Calculations on scheelite-type barium tungsten oxide in #88 (for T = 300 K) with DFT (r2SCAN) yield a phononic part of the thermal conductivity of 2.5 W/m-K, a lattice thermal conductivity without isotope scattering of 2.5 W/m-K, a lattice thermal conductivity κL for 100 nm grains of 1.9 W/m-K, a phonon thermal diffusivity Dph of 1.3 mm²/s, a CV of 1.91 MJ/(m³ K) and a mode-heat-capacity-weighted average anharmonic linewidth as a percentage of frequency of 2.4. In experiments on BaWO4 (I41/a), the thermal conductivity is 3 W/(m K) (tetragonal). With r2SCAN+rVV10, we obtain for Cu₂MoSe₄ in #121 (for T = 600 K) a phononic part of the thermal conductivity for heat flow along the crystallographic a axis of 3.0 W/m-K, a lattice contribution to the b-axis thermal conductivity of 3.0 W/m-K and a lattice thermal conductivity κl in the c direction of 0.67 W/m-K. With DFT (r2SCAN), we obtain for NiZr₂S₄ in #8 (for T = 600 K) a phononic part of the thermal conductivity for heat flow along the crystallographic a axis of 3.6 W/m-K, a lattice contribution to the b-axis thermal conductivity of 6.0 W/m-K and a lattice thermal conductivity κl in the c direction of 4.8 W/m-K. With r2SCAN+rVV10, we obtain for Nb3SeBr7 in P3m1 (at 600 K) a phononic part of the thermal conductivity for heat flow along the crystallographic a axis of 2.7 W/m-K, a lattice contribution to the b-axis thermal conductivity of 2.7 W/m-K and a lattice thermal conductivity κl in the c direction of 0.53 W/m-K. With DFT (r2SCAN), we obtain for MgMnVS₄ in #44 (for T = 300 K) (remark: metallic, and in good metals electrons carry most of the heat; the lattice part leaves out scattering by electrons, so may be too high) a phononic part of the thermal conductivity for heat flow along the crystallographic a axis of 5.2 W/m-K, a lattice contribution to the b-axis thermal conductivity of 4.8 W/m-K and a lattice thermal conductivity κl in the c direction of 5.3 W/m-K. With DFT (r2SCAN), we obtain for La₃SbN₂ in #59 (for T = 600 K) a phononic part of the thermal conductivity for heat flow along the crystallographic a axis of 1.9 W/m-K, a lattice contribution to the b-axis thermal conductivity of 1.6 W/m-K and a lattice thermal conductivity κl in the c direction of 1.6 W/m-K. With r2SCAN+rVV10, we obtain for RbLiLa₂Se₄ in #63 (for T = 300 K) a phononic part of the thermal conductivity for heat flow along the crystallographic a axis of 2.5 W/m-K, a lattice contribution to the b-axis thermal conductivity of 1.4 W/m-K and a lattice thermal conductivity κl in the c direction of 1.5 W/m-K. With DFT (r2SCAN), we obtain for Ba₄Nb₂WO₁₂ in #160 (for T = 600 K) a phononic part of the thermal conductivity of 1.5 W/m-K, a lattice thermal conductivity without isotope scattering of 1.5 W/m-K, a lattice thermal conductivity κL for 100 nm grains of 1.4 W/m-K, a phonon thermal diffusivity Dph of 0.55 mm²/s, a CV of 2.71 MJ/(m³ K) and a mode-heat-capacity-weighted average anharmonic linewidth as a percentage of frequency of 7.8. With r2SCAN+U, we obtain for tapiolite-(Mn) (manganese(II) tantalate) (for T = 600 K) a phononic part of the thermal conductivity of 3.4 W/m-K, a lattice thermal conductivity without isotope scattering of 3.4 W/m-K, a lattice thermal conductivity κL for 100 nm grains of 2.9 W/m-K, a phonon thermal diffusivity Dph of 1.1 mm²/s, a CV of 3.24 MJ/(m³ K) and a mode-heat-capacity-weighted average anharmonic linewidth as a percentage of frequency of 7.2. With DFT (r2SCAN), we obtain for La₂CuP₂O in #12 (for T = 300 K) a phononic part of the thermal conductivity for heat flow along the crystallographic a axis of 3.6 W/m-K, a lattice contribution to the b-axis thermal conductivity of 7.4 W/m-K and a lattice thermal conductivity κl in the c direction of 4.0 W/m-K. Calculations on HfSnO₄ in #119 (for T = 600 K) with DFT (r2SCAN) yield a phononic part of the thermal conductivity for heat flow along the crystallographic a axis of 11 W/m-K, a lattice contribution to the b-axis thermal conductivity of 11 W/m-K and a lattice thermal conductivity κl in the c direction of 5.6 W/m-K. Calculations on KZnSb in #194 (for T = 300 K) with r2SCAN+rVV10 yield a phononic part of the thermal conductivity for heat flow along the crystallographic a axis of 4.2 W/m-K, a lattice contribution to the b-axis thermal conductivity of 4.2 W/m-K and a lattice thermal conductivity κl in the c direction of 1.0 W/m-K. Calculations on calcite-type ferric borate in #167 (for T = 300 K) with r2SCAN+U yield a phononic part of the thermal conductivity for heat flow along the crystallographic a axis of 18 W/m-K, a lattice contribution to the b-axis thermal conductivity of 18 W/m-K and a lattice thermal conductivity κl in the c direction of 16 W/m-K. With DFT (r2SCAN), we obtain for hcp nickel in #194 (for T = 600 K) (remark: metallic, and in good metals electrons carry most of the heat; by PBEsol, their part is 310 W/(m K) at 300 K; the lattice part leaves out scattering by electrons, so may be too high) a phononic part of the thermal conductivity for heat flow along the crystallographic a axis of 9.7 W/m-K, a lattice contribution to the b-axis thermal conductivity of 9.7 W/m-K and a lattice thermal conductivity κl in the c direction of 7.0 W/m-K. Calculations on Eu₂BN₂Br in #166 (for T = 600 K) with DFT (r2SCAN) yield a phononic part of the thermal conductivity for heat flow along the crystallographic a axis of 2.3 W/m-K, a lattice contribution to the b-axis thermal conductivity of 2.3 W/m-K and a lattice thermal conductivity κl in the c direction of 1.3 W/m-K. With r2SCAN+U, we obtain for Na2MnSiO4 in Pc (at 600 K) a phononic part of the thermal conductivity for heat flow along the crystallographic a axis of 2.6 W/m-K, a lattice contribution to the b-axis thermal conductivity of 2.0 W/m-K and a lattice thermal conductivity κl in the c direction of 2.7 W/m-K. With r2SCAN+rVV10, we obtain for Bi₂Sn₂Te₅ in #164 (for T = 300 K) a phononic part of the thermal conductivity for heat flow along the crystallographic a axis of 1.3 W/m-K and a lattice contribution to the b-axis thermal conductivity of 1.3 W/m-K. Calculations on IrBiP in #14 (for T = 300 K) with DFT (r2SCAN) yield a phononic part of the thermal conductivity for heat flow along the crystallographic a axis of 21 W/m-K, a lattice contribution to the b-axis thermal conductivity of 23 W/m-K and a lattice thermal conductivity κl in the c direction of 22 W/m-K. With r2SCAN+U, we obtain for AlVSbO₆ in #102 (for T = 300 K) a phononic part of the thermal conductivity for heat flow along the crystallographic a axis of 20 W/m-K, a lattice contribution to the b-axis thermal conductivity of 20 W/m-K and a lattice thermal conductivity κl in the c direction of 23 W/m-K. Calculations on ErCrO₃ (erbium orthochromite) in #62 (for T = 600 K) with r2SCAN+U yield a phononic part of the thermal conductivity of 4.3 W/m-K, a lattice thermal conductivity without isotope scattering of 4.3 W/m-K, a lattice thermal conductivity κL for 100 nm grains of 3.1 W/m-K, a phonon thermal diffusivity Dph of 1.2 mm²/s, a CV of 3.57 MJ/(m³ K) and a mode-heat-capacity-weighted average anharmonic linewidth as a percentage of frequency of 3.2. Calculations on CaAl₁₂O₁₉ (CA6) in #186 (for T = 600 K) with DFT (r2SCAN) yield a phononic part of the thermal conductivity for heat flow along the crystallographic a axis of 3.0 W/m-K, a lattice contribution to the b-axis thermal conductivity of 3.0 W/m-K and a lattice thermal conductivity κl in the c direction of 2.1 W/m-K. With r2SCAN+rVV10, we obtain for CsHoCoSe3 in Cmcm (at 300 K) a phononic part of the thermal conductivity of 1.7 W/m-K, a lattice thermal conductivity without isotope scattering of 1.7 W/m-K, a lattice thermal conductivity κL for 100 nm grains of 1.3 W/m-K, a phonon thermal diffusivity Dph of 1.2 mm²/s, a CV of 1.38 MJ/(m³ K) and a mode-heat-capacity-weighted average anharmonic linewidth as a percentage of frequency of 1.7. With DFT (r2SCAN), we obtain for BiPtAlO₆ in #163 (for T = 600 K) a phononic part of the thermal conductivity of 8.4 W/m-K, a lattice thermal conductivity without isotope scattering of 8.4 W/m-K, a lattice thermal conductivity κL for 100 nm grains of 5.7 W/m-K, a phonon thermal diffusivity Dph of 2.5 mm²/s, a CV of 3.42 MJ/(m³ K) and a mode-heat-capacity-weighted average anharmonic linewidth as a percentage of frequency of 2.0. With r2SCAN+U, we obtain for CoGeTeO6 in P-31c (at 600 K) a phononic part of the thermal conductivity of 6.0 W/m-K, a lattice thermal conductivity without isotope scattering of 6.0 W/m-K, a lattice thermal conductivity κL for 100 nm grains of 4.5 W/m-K, a phonon thermal diffusivity Dph of 1.7 mm²/s, a CV of 3.49 MJ/(m³ K) and a mode-heat-capacity-weighted average anharmonic linewidth as a percentage of frequency of 2.5.